Computed values

Formula, Space group, Theory, Reflectance (450 nm) [%], Reflectance (550 nm) [%], Reflectance (633 nm) [%], Reflectance (650 nm) [%]
Y₃Mg₂AgAu₂In, "Amm2, No. 38", r2SCAN meta-GGA, 53, 58, 61, 61
Co₃Ir₂, "R-3m, No. 166", r2SCAN meta-GGA, 63, 66, 70, 71
Mg₂Ag₂Zn₃, "C2/m, No. 12", r2SCAN meta-GGA, 70, 70, 74, 74
Ru2MnAl, Fm-3m, r2SCAN meta-GGA, 57, 56, 59, 59
YNb₂Co₂, "I4/mmm, No. 139", r2SCAN meta-GGA, 57, 52, 49, 49
V₁₂P₇, "P-6, No. 174", r2SCAN meta-GGA, 55, 60, 61, 61
Ca₃Pd₂Ga₃Ge, "P-62m, No. 189", r2SCAN meta-GGA, 60, 53, 55, 56
K₂Ag₂Au, "Immm, No. 71", r2SCAN meta-GGA, 52, 50, 49, 49